{"compound": "a-Si-Ca-B-O-N (cation ratio Si:Ca:B = 53:39:8, N/(N+O) = 0.43)", "method": "r2SCAN+rVV10", "remark": "a learned potential made the glass", "bond length (mean) [angstrom]": 2.059, "energy of formation from the elements [eV atom⁻¹]": -2.287}